Si<sub>3</sub>Ni<sub>2</sub> (space group I4/mmm) by PBEsol => cell volume 119.2 Å³, number of formula units Z 2
Lu<sub>2</sub>GeTe (space group I-42d) by r2SCAN => cell volume (Z = 4) 567.3 Å³